Computed values

Calculations on BiLa₇Br₁₂ (R-3m) with r2SCAN+rVV10 yield an interband ε2 (0.5 eV) of 9.8, an interband ε2 (0.75 eV) of 8.5, an interband ε2 (1 eV) of 10, an interband ε2 (1.25 eV) of 5.3, an interband ε2 (1.5 eV) of 3.2 and an interband ε2 (2 eV) of 2.4.
With r²SCAN, we obtain for Sn₃Ir₂Hf₃ (P-62m) an interband ε2 (0.5 eV) of 55, an interband ε2 (0.75 eV) of 40, an interband ε2 (1 eV) of 55, an interband ε2 (1.25 eV) of 35, an interband ε2 (1.5 eV) of 24 and an interband ε2 (2 eV) of 24.
With r²SCAN, we obtain for RbCu4Se3 (P4/mmm) an interband ε2 (3 eV) of 2.8 and an interband ε2 (5 eV) of 7.2.
Calculations on ScMoB2 (Pmc21) with r²SCAN yield an interband ε2 (3 eV) of 18 and an interband ε2 (5 eV) of 11.
Calculations on RuY₂ (I4/mmm) with r2SCAN+rVV10 yield an interband ε2 (0.5 eV) of 23, an interband ε2 (0.75 eV) of 23, an interband ε2 (1 eV) of 29, an interband ε2 (1.25 eV) of 29, an interband ε2 (1.5 eV) of 27 and an interband ε2 (2 eV) of 15.
Calculations on Al₂Zn₂Sc (I4/mmm) with r²SCAN yield an interband ε2 (3 eV) of 22 and an interband ε2 (5 eV) of 8.1.
With r²SCAN, we obtain for Al₆PtY₂Ge₄ (R-3m) an interband ε2 (0.5 eV) of 12, an interband ε2 (0.75 eV) of 13, an interband ε2 (1 eV) of 19, an interband ε2 (1.25 eV) of 15, an interband ε2 (1.5 eV) of 15 and an interband ε2 (2 eV) of 26.
Calculations on ZnCuCoTi (F-43m) with r²SCAN yield an interband ε2 (0.5 eV) of 67, an interband ε2 (0.75 eV) of 42, an interband ε2 (1 eV) of 28, an interband ε2 (1.25 eV) of 22, an interband ε2 (1.5 eV) of 18 and an interband ε2 (2 eV) of 20.